Al2Cu3Pd4 (P-3m1)
functional: DFT (r2SCAN)
spin polarization of the current (negative for minority spin): 0.00 %
minimum directional plasma frequency: 3.94 eV
maximum plasma frequency over all directions: 6.77 eV
electron mean free path–resistivity product λρ_0: 13.9 10⁻¹⁶ Ω m²
ρλ along the best axis: 10.9 10⁻¹⁶ Ω m²
worst-axis ρλ product: 30.2 10⁻¹⁶ Ω m²

sudburyite (palladium monoantimonide) (P63/mmc)
functional: DFT (r2SCAN)
spin polarization of the current (negative for minority spin): 0.00 %
minimum directional plasma frequency: 6.88 eV
maximum plasma frequency over all directions: 6.98 eV
electron mean free path–resistivity product λρ_0: 10.3 10⁻¹⁶ Ω m²
ρλ along the best axis: 10.3 10⁻¹⁶ Ω m²
worst-axis ρλ product: 10.3 10⁻¹⁶ Ω m²

ordered ZnGa0.5Al1.5 (P-3m1)
functional: DFT (r2SCAN)
spin polarization of the current (negative for minority spin): 0.00 %
minimum directional plasma frequency: 9.61 eV
maximum plasma frequency over all directions: 10.27 eV
electron mean free path–resistivity product λρ_0: 6.8 10⁻¹⁶ Ω m²
ρλ along the best axis: 6.5 10⁻¹⁶ Ω m²
worst-axis ρλ product: 7.4 10⁻¹⁶ Ω m²